First-principles data

Q: What does PBEsol give for MoCoSi4 (R-3m)?
A: The near-Fermi-level density of states (DOS, window half-width ≈ 0.4 eV) is 0.380 states/eV per atom.

Task: estimate the BLYP result for Ir7Hg (Fm-3m).
Answer: near-Fermi-level density of states (DOS, window half-width ≈ 0.2 eV) 1.042 states/eV per atom

Task: estimate the r²SCAN result for EuCu2Ge2 (I4/mmm).
Answer: heat of formation -0.48 eV atom⁻¹

Q: What does r²SCAN+U give for melilite-type Ba2MnSi2O7 (temperature: 300 K)?
A: The frequency at which the normalised accumulated lattice thermal conductivity reaches 50% is 42 cm-1 and the frequency at which the normalised accumulated lattice thermal conductivity reaches 90% is 153 cm-1.